{"compound": "Mn₃Sc₄In₆Al₁₁O₃₆", "space_group": "P321", "method": "DFT-r2SCAN", "volume of the conventional unit cell (60 atoms) [Å³]": 628.8}